Simulation summary

According to PBEsol+DMFT, Au2NbV (P4/mmm, #123) (+1.5% (110) biaxial strain, out-of-plane dimension fixed) has a γ of 18.848 mJ/(mol K²). According to r2SCAN, GeRhTa (P-6m2, #187) has an energy above the convex hull of 86 meV per atom, an E_coh of 6.29 eV/atom, a density of states at the Fermi level of 0.21 per eV per atom, a Sommerfeld constant without mass enhancement of 1.47 mJ/(mol K²), a volumetric mass density of 13.01 g/cm^3 and a DFT+SOC formation energy of -0.528 eV/atom. According to r2SCAN, Ga6SnZn3 (Cmc2_1, #36) has an energy above the convex hull of 112 meV per atom, an E_coh of 2.36 eV/atom, a density of states at the Fermi level of 0.33 per eV per atom, a Sommerfeld constant without mass enhancement of 7.7 mJ/(mol K²), a volumetric mass density of 6.50 g/cm^3 and a DFT+SOC formation energy of 0.113 eV/atom. According to r2SCAN+rVV10, In2S (P31m) has a C_V at 50 K of 41.7 J/(mol K), a C_V at 100 K of 61.5 J/(mol K), a C_V at 200 K of 70.8 J/(mol K), a C_V at 298 K of 72.9 J/(mol K), a C_V at 600 K of 74.4 J/(mol K) and a C_V at 1000 K of 74.7 J/(mol K). According to r2SCAN, bismuth ruthenate pyrochlore (Bi2Ru2O7) has an E_coh of 4.59 eV/atom, a density of states at the Fermi level of 0.24 per eV per atom, a Sommerfeld constant without mass enhancement of 6.2 mJ/(mol K²), a volumetric mass density of 8.82 g/cm^3 and a DFT+SOC formation energy of -1.143 eV/atom. At the PBEsol+DMFT level, Ni2Pd3Pt4 (Immm, #71) shows a γ of 71.919 mJ/(mol K²). According to r2SCAN, LaSc2Mg (P4mm) has an energy above the convex hull of 72 meV per atom, an E_coh of 3.41 eV/atom, a density of states at the Fermi level of 0.85 per eV per atom, a Sommerfeld constant without mass enhancement of 8.00 mJ/(mol K²) and a volumetric mass density of 3.79 g/cm^3. According to r2SCAN, Sc2BiSbO8 (Cmmm) has a min. optical phonon freq. at Γ (imag. as negative) of 111.7 1/cm, a coefficient of linear expansion at 300 K averaged over the three principal axes of 3.997 ppm/°C, a Grüneisen coefficient at a temperature of 300 K of 0.835, a constant-pressure heat capacity at 300 K of 226.2 J/(mol K) and an entropy S at T = 298.15 K of 210.0 J/(mol K). According to r2SCAN, AuMgMn2N (P4/mmm, #123) has an energy above the convex hull of 29 meV per atom, an E_coh of 3.84 eV/atom, a density of states at the Fermi level of 0.35 per eV per atom, a Sommerfeld constant without mass enhancement of 4.15 mJ/(mol K²), a volumetric mass density of 8.31 g/cm^3 and a DFT+SOC formation energy of -0.576 eV/atom. According to r2SCAN, CuNiY (Pmma, #51) has an energy above the convex hull of 24 meV per atom, an E_coh of 4.51 eV/atom, a density of states at the Fermi level of 0.68 per eV per atom, a Sommerfeld constant without mass enhancement of 4.77 mJ/(mol K²) and a volumetric mass density of 6.62 g/cm^3. At the r2SCAN+rVV10, harmonic, at constant volume level, Ag2BaTe4Tl (I4mm, #107) shows a molar heat capacity at constant volume at 298 K (harmonic, r²SCAN) of 196.8 J/(mol K). According to r2SCAN, MgScY2 (Imm2, #44) has an energy above the convex hull of 52 meV per atom, an E_coh of 3.50 eV/atom, a density of states at the Fermi level of 1.10 per eV per atom, a Sommerfeld constant without mass enhancement of 10.40 mJ/(mol K²) and a volumetric mass density of 3.62 g/cm^3. According to r2SCAN, CuHfMgNi (F-43m, #216) has an energy above the convex hull of 87 meV per atom, an E_coh of 4.37 eV/atom, a density of states at the Fermi level of 0.63 per eV per atom, a Sommerfeld constant without mass enhancement of 5.92 mJ/(mol K²), a volumetric mass density of 8.90 g/cm^3 and a DFT+SOC formation energy of -0.222 eV/atom. According to PBEsol+DMFT, Ca2CuF8 (C2/m) has a γ of 43.13 mJ/(mol K²). According to r2SCAN, CaGaMgPt (Cmc2_1, #36) has an energy above the convex hull of 15 meV per atom, an E_coh of 3.87 eV/atom, a density of states at the Fermi level of 0.39 per eV per atom, a Sommerfeld constant without mass enhancement of 3.68 mJ/(mol K²), a volumetric mass density of 6.63 g/cm^3 and a DFT+SOC formation energy of -0.773 eV/atom. At the r2SCAN level, syngenite K2Ca(SO4)2·H2O shows a C_V at 50 K of 67 J/(mol K), a C_V at 100 K of 139 J/(mol K), a C_V at 200 K of 211 J/(mol K), a C_V at 298 K of 258 J/(mol K), a C_V at 600 K of 330 J/(mol K) and a C_V at 1000 K of 363 J/(mol K).